DFT results

compound; symmetry; case; functional; remark; result
2H-moly disulfide; P63/mmc, no. 194; Ta incorporated on the Mo sublattice, in the growth that favours it most; r2SCAN+rVV10 with HSE06 band edges; -; "formation energy with Fermi level at valence band top (charge 0) 0.20 eV; formation energy with Fermi level at valence band top (charge -1) 0.29 eV"
monoclinic Ca4GeN4; P21/c, no. 14; Ge vacancy defect, in the growth that favours it most; r2SCAN with HSE06 band edges; -; "formation energy with Fermi level at valence band top (charge -3) 11.02 eV; formation energy with Fermi level at valence band top (charge -4) 13.51 eV"
wurtz-stannite AgCd2GaS4; -; In incorporated on the Cd sublattice, in the growth that favours it most; r2SCAN with HSE06 band edges; further charges may be stable; "formation energy with Fermi level at valence band top (charge +1) -1.17 eV; formation energy with Fermi level at valence band top (charge 0) 1.02 eV; formation energy with Fermi level at valence band top (charge -1) 3.54 eV"
triclinic CaGe2O5; -; La incorporated on the Ca sublattice, in the growth that favours it most; r2SCAN with HSE06 band edges; further charges may be stable; "formation energy with Fermi level at valence band top (charge +1) -2.76 eV; formation energy with Fermi level at valence band top (charge 0) 1.82 eV"
tetragonal Al2SbAs; P-4m2, no. 115; Sb-on-Al antisite, in the growth that favours it most; r2SCAN+rVV10 with HSE06 band edges; -; "formation energy with Fermi level at valence band top (charge +2) 0.52 eV; formation energy with Fermi level at valence band top (charge +1) 0.96 eV; formation energy with Fermi level at valence band top (charge 0) 1.85 eV; formation energy with Fermi level at valence band top (charge -1) 3.50 eV; formation energy with Fermi level at valence band top (charge -2) 5.22 eV"
orthorhombic CdZn4Te4S; Imm2, no. 44; Cd vacancy defect, in the growth that favours it most; r2SCAN+rVV10 with HSE06 band edges; further charges may be stable; "formation energy with Fermi level at valence band top (charge +2) 2.31 eV; formation energy with Fermi level at valence band top (charge -1) 1.99 eV; formation energy with Fermi level at valence band top (charge -2) 2.70 eV"
RbTi2Br9; P2/c; Nb on Ti's site, in equilibrium with the phases into which the crystal would decompose; r2SCAN+rVV10 with HSE06 band edges; -; "formation energy with Fermi level at valence band top (charge +1) -1.15 eV; formation energy with Fermi level at valence band top (charge 0) 0.39 eV; formation energy with Fermi level at valence band top (charge -1) 2.85 eV"
MgCN2; P63/mmc; Cu on Mg's site, in the growth that favours it most; r2SCAN with HSE06 band edges; -; "formation energy with Fermi level at valence band top (charge +1) 2.84 eV; formation energy with Fermi level at valence band top (charge 0) 3.60 eV; formation energy with Fermi level at valence band top (charge -1) 5.86 eV"
BaPdS2; Cmcm; Co on Pd's site, in the growth that favours it most; r2SCAN+rVV10 with HSE06 band edges; further charges may be stable; "formation energy with Fermi level at valence band top (charge +1) -0.39 eV; formation energy with Fermi level at valence band top (charge 0) 0.22 eV; formation energy with Fermi level at valence band top (charge -1) 2.17 eV"
R-diniobium pentoxide; C2/m, no. 12; O interstitial, in the growth that favours it most; r2SCAN with HSE06 band edges; further charges may be stable; formation energy with Fermi level at valence band top (charge -2) 5.26 eV
monoclinic ZrO2; P21/c; Ce on Zr's site, in the growth that favours it most; r2SCAN with HSE06 band edges; further charges may be stable; "formation energy with Fermi level at valence band top (charge 0) 0.83 eV; formation energy with Fermi level at valence band top (charge -1) 4.59 eV"
anti-CdCl2-type Cs2O; R-3m; Na on Cs's site, in the growth that favours it most; r2SCAN+rVV10 with HSE06 band edges; -; "formation energy with Fermi level at valence band top (charge 0) 0.28 eV; formation energy with Fermi level at valence band top (charge -1) 2.58 eV"